Simulation summary

K2PrCl5 (No. 62) was studied in r²SCAN+rVV10, where its bulk modulus K equals 24 GPa.